compound, space group, case, method, remark, result
TlCu2MnS4, I-42m, -, r2SCAN, -, S quadrupolar coupling constant C_Q (absolute value) 12.2 MHz; highest S NQR frequency 6.10 MHz
triclinic Zn2P2Se5S, "P1, No. 1", -, rVV10, -, formation energy -0.30 eV per atom
triclinic C9H18N4O2, "P-1, No. 2", -, r2SCAN + spin-orbit coupling, -, VB spin splitting 0.00 meV; coefficient α of the SOC-induced valence-band spin splitting 0.00 eV Å; spin splitting of the conduction band 0.00 meV; spin-splitting strength α in the conduction band 0.00 eV Å
orthorhombic lanthanum nickel palladium silicide La3Ni2Pd2Si4, "Immm, No. 71", -, r2SCAN, -, K_0 109 GPa
rhombohedral bismuth manganese selenide Bi6MnSe10, "R-3m, No. 166", "(0001) surface, Se-terminated, with Bi, Se, Bi, Se, Se, Bi and Se beneath, from the bulk band edges", r2SCAN+rVV10, -, surface electron affinity (EA) 4.94 eV
tetragonal Cu3GeO4, "I-42m, No. 121", -, r2SCAN+U, -, optical reflectivity R at 450 nm 10 %; optical reflectivity R at 550 nm 10 %; optical reflectivity R at 633 nm 8 %; optical reflectivity R at 650 nm 8 %
TlNbO3, R3m, -, r2SCAN, -, lowest optical-branch frequency at the BZ center (negative for an imaginary mode) 105.9 cm-1
monoclinic Ge(TeO3)2, "P21/c, No. 14", Cr incorporated on the Te sublattice (CrTe), HSE06, -, (-2/-1) double acceptor level above the valence band 4.54 eV; (-2/-1) double acceptor level below the conduction band 0.84 eV
tetragonal calcium manganese rhodium silicide CaMnRhSi2, "I-4m2, No. 119", -, r2SCAN, -, average Bader volume of Ca 12.8 Å³; average Bader volume of Mn 13.0 Å³; average Bader volume of Rh 20.9 Å³; average Bader volume of Si 18.2 Å³
boron carbide (B13C2), -, -, r2SCAN, -, "frequency of the highest phonon mode 1573 cm-1; phonon band centre 694 cm-1; Debye temperature θ_D from the average phonon frequency 1332 K; maximum phonon gap width Δω_max 506 cm-1; zero-point energy 129.1 meV/atom; constant-volume specific heat (Cv, 298 K) 1.03 J/g·K"
DyCl3 (001)/AlNbO4 (001), -, -, r2SCAN+rVV10 with HSE06 band edges, 4f levels left out, valence-band edge of DyCl3 above that of AlNbO4 -0.89 eV; conduction-band edge of DyCl3 above that of AlNbO4 -1.22 eV
spinel MgGa2O4, Fd-3m, "(110) surface, ending in half a plane of O over half a plane of Ga, half a plane of O and MgGaO2", r2SCAN, -, occupied surface-state energy relative to the VBM 0.73 eV; depth of empty surface states below the conduction band minimum 0.40 eV; mean tensile surface stress (τ_11 + τ_22)/2 -0.5 N/m
Ag4P2S7, C2/c, "interstitial Ag, in the growth that favours it most", r2SCAN with HSE06 band edges, -, defect formation energy of the +1 charge state for E_F at the valence band edge -0.14 eV; defect formation energy of the 0 charge state for E_F at the valence band edge 1.74 eV; defect formation energy of the -1 charge state for E_F at the valence band edge 3.35 eV
Bi2O2Se, I4/mmm, electrons, HSE06 + spin-orbit coupling, -, thermopower S with 1e+18 carriers/cm³ at 300 K -298 μV/K; thermopower S with 1e+19 carriers/cm³ at 300 K -124 μV/K; thermopower S with 1e+20 carriers/cm³ at 300 K -45 μV/K
monoclinic strontium yttrium silver telluride SrYAgTe3, "P21/m, No. 11", -, r2SCAN+rVV10, -, second-order elastic constant C46 -0.3 GPa
tetragonal intermetallic BaLa3Ag4, "P4/mmm, No. 123", -, r2SCAN, -, interband ε_2 averaged over 800–2500 nm 19
hexagonal intermetallic Mn3Ni, "P63/mmc, No. 194", -, r2SCAN, -, first moment of the normalized manganese partial phonon density of states 189 cm-1; first moment of the normalized nickel partial phonon density of states 176 cm-1
"R-3m HgIn(10-14) on Fm-3m SrS(100), fit 2", -, -, r2SCAN+rVV10, -, minimum distance across the interface d_min 2.77 Å; interfacial dipole shift 1.30 eV
trigonal Ga6N4PAs, "P3m1, No. 156", -, r2SCAN, -, formation energy -0.33 eV per atom
orthorhombic cerium neptunium nitride CeNpN3, "Pnma, No. 62", -, r2SCAN, -, nearest-neighbour Np–N distance 2.07 Å; nearest-neighbour Ce–N distance 2.40 Å
Ga2SbAs, I-42d, "(101) surface, ending in half a plane of Ga over Sb, from the bulk band edges", HSE06, -, surface IP 4.97 eV
tetragonal copper aluminum oxide CuAl2O4, "I41/amd, No. 141", for T = 600 K, r2SCAN, -, ω at 50% κ_ph accumulation (100 nm grains) 162 cm-1; ω at 90% κ_ph accumulation (100 nm grains) 497 cm-1
tetragonal intermetallic Ba2PdGa10, "I4/mmm, No. 139", -, r2SCAN, -, principal component of the electric field gradient at the barium site 2.72 ×10²¹ V/m²; asymmetry parameter of the electric field gradient at Ba 0.00; Ba quadrupolar coupling constant C_Q (absolute value) 15.5 MHz; highest Ba NQR frequency 7.77 MHz
BeNi on amorphous HfO2, -, -, r2SCAN, a learned potential made the glass; this method failed a lab check: effective work function on HfO₂, gate electrode EWF 3.91 eV
Na2(OH)I, P21/m, -, r2SCAN, -, convex hull distance ΔE_hull 11 meV/atom; crystal binding energy relative to isolated atoms 3.16 eV per atom; density ρ 3.27 g/cm3; formation energy with SOC -1.440 eV per atom
trigonal intermetallic La2Pt4InSn, "P-3m1, No. 164", -, r2SCAN, -, La-5d N(E_F) per eV per La atom 0.53; La-4f N(E_F) per eV per La atom 0.076; Pt-5d N(E_F) per eV per Pt atom 0.19; In-5s N(E_F) per eV per In atom 0.052; In-5p N(E_F) per eV per In atom 0.69; Sn-5s N(E_F) per eV per Sn atom 0.047
orthorhombic magnesium cadmium zinc oxide MgCd2ZnO4, "Imma, No. 74", mobile holes (h⁺), r2SCAN + spin-orbit coupling, "The undoped crystal's own electrons and holes change the coefficient by 10 μV/K or more up to 10¹⁸ per cm³ at 900 K, and the second set's often at heavier doping and lower temperature too. Those values hang on the gap, and on giving electrons and holes the same relaxation time. r2SCAN usually makes a gap too narrow. HSE06 gives these bands a gap of 1.92 eV", thermopower S with 1e+18 carriers/cm³ at 300 K 692 μV/K; thermopower S with 1e+19 carriers/cm³ at 300 K 495 μV/K; thermopower S with 1e+20 carriers/cm³ at 300 K 304 μV/K; thermopower S with 1e+21 carriers/cm³ at 300 K 139 μV/K
beta-Si3N4, -, complex of O incorporated on the N sublattice and the N vacancy (ON–VN), HSE06, the host may rearrange around O_N–v_N(-4); O_N–v_N(-4) may not be converged; the host may rearrange around O_N(-3); some electrons of O_N(-3) may be the host's own, "association energy ((O_N-V_N) (q = -4) from O_N (q = -3) + V_N (q = -1), isolated defects minus complex) 1.01 eV"
monoclinic barium platinum phosphide Ba6PtP2, "C2/m, No. 12", -, r2SCAN+rVV10, -, modulus of rigidity (G) 5.8 GPa; elastic modulus 15.3 GPa; Poisson ratio (ν) 0.33; density ρ 4.14 g/cm3; bulk modulus under hydrostatic loading 14.1 GPa; universal anisotropy factor A_U 3.7
KF, Fm-3m, electrons, HSE06 + spin-orbit coupling, -, highest power factor normalised by the relaxation time at 300 K 3.1 ×10¹⁰ W/(m K² s); highest power factor normalised by the relaxation time at 600 K 8.6 ×10¹⁰ W/(m K² s); highest power factor normalised by the relaxation time at 900 K 16 ×10¹⁰ W/(m K² s)
monoclinic C10H8AuCl2N3O3, "C2/c, No. 15", -, r2SCAN+rVV10 shifted to the HSE06 gap, -, "calculated onset energy in excess of the band gap E_g 0.00 eV; absorption threshold for vertical transitions at α = 10 μm⁻¹ 4.35 eV; absorption coefficient at 589 nm from direct transitions 0.00 per μm; ideal solar cell efficiency η (thickness L = 0.5 μm, direct absorption) 4.1 %"
V4RhAu3, I4/mmm, -, PBEsol+DMFT, -, largest local d moment surviving at long times in the paramagnet 0.613 Bohr magnetons; highest instantaneous on-site magnetic moment of the d electrons 2.060 Bohr magnetons; quasiparticle mass enhancement 1.591